We ran r2SCAN meta-GGA on Ti<sub>4</sub>AlC<sub>3</sub> (P6<sub>3</sub>/mmc, hexagonal) and found that its zz component of the Al electric-field-gradient tensor in its principal axis system is -4.29 ×10²¹ V/m², its electric field gradient asymmetry η at the aluminum nucleus is 0.00, its magnitude of e²qQ/h at the Al site is 15.2 MHz and its Al NQR frequency ν<sub>NQR</sub> (highest line) is 4.56 MHz.
When Hf3Co4Zn (R-3m) is calculated with r2SCAN meta-GGA, the zz component of the Zn electric-field-gradient tensor in its principal axis system is 0.93 ×10²¹ V/m², the electric field gradient asymmetry η at the zinc nucleus is 0.00, the magnitude of e²qQ/h at the Zn site is 2.74 MHz and the Zn NQR frequency ν<sub>NQR</sub> (highest line) is 0.821 MHz.
When Hf3S (Cmcm) is calculated with r2SCAN meta-GGA, the zz component of the S electric-field-gradient tensor in its principal axis system is -2.73 ×10²¹ V/m², the electric field gradient asymmetry η at the sulfur nucleus is 0.79, the magnitude of e²qQ/h at the S site is 4.58 MHz and the S NQR frequency ν<sub>NQR</sub> (highest line) is 2.52 MHz.
When WPt12Sn3 (P4/mmm) is calculated with r2SCAN meta-GGA, the zz component of the W electric-field-gradient tensor in its principal axis system is -4.26 ×10²¹ V/m² and the electric field gradient asymmetry η at the tungsten nucleus is 0.00.
When La<sub>3</sub>NiWO<sub>6</sub>S<sub>3</sub> (P6<sub>3</sub>/m, hexagonal) is calculated with r2SCAN meta-GGA, the zz component of the La electric-field-gradient tensor in its principal axis system is 6.07 ×10²¹ V/m², the electric field gradient asymmetry η at the lanthanum nucleus is 0.93, the magnitude of e²qQ/h at the La site is 30.2 MHz, the La NQR frequency ν<sub>NQR</sub> (highest line) is 5.88 MHz, the zz component of the Ni electric-field-gradient tensor in its principal axis system is 0.91 ×10²¹ V/m² and the electric field gradient asymmetry η at the nickel nucleus is 0.00.
When C10H16CuIN4Se2 (C2/c) is calculated with r2SCAN+rVV10, the zz component of the I electric-field-gradient tensor in its principal axis system is 22.5 ×10²¹ V/m², the electric field gradient asymmetry η at the iodine nucleus is 0.34, the magnitude of e²qQ/h at the I site is 374 MHz and the I NQR frequency ν<sub>NQR</sub> (highest line) is 110 MHz.
When Sr<sub>2</sub>MgGa (P4/mmm, tetragonal) is calculated with r2SCAN meta-GGA, the zz component of the Sr electric-field-gradient tensor in its principal axis system is -0.17 ×10²¹ V/m², the electric field gradient asymmetry η at the strontium nucleus is 0.00, the magnitude of e²qQ/h at the Sr site is 1.24 MHz, the Sr NQR frequency ν<sub>NQR</sub> (highest line) is 0.206 MHz, the zz component of the Mg electric-field-gradient tensor in its principal axis system is 0.21 ×10²¹ V/m² and the electric field gradient asymmetry η at the magnesium nucleus is 0.00.
When Pb<sub>2</sub>OClF (Cmme, orthorhombic) is calculated with r2SCAN meta-GGA, the zz component of the Cl electric-field-gradient tensor in its principal axis system is -0.94 ×10²¹ V/m², the electric field gradient asymmetry η at the chlorine nucleus is 0.18, the magnitude of e²qQ/h at the Cl site is 1.86 MHz, the Cl NQR frequency ν<sub>NQR</sub> (highest line) is 0.933 MHz, the zz component of the F electric-field-gradient tensor in its principal axis system is -0.99 ×10²¹ V/m² and the electric field gradient asymmetry η at the fluorine nucleus is 0.38.